{"compound": "delafossite PdCoO2", "space_group": "R-3m, #166", "method": "GGA-PBEsol", "cell volume V (hexagonal axes) [Å³]": 121.0, "number of atoms in the cell": 12}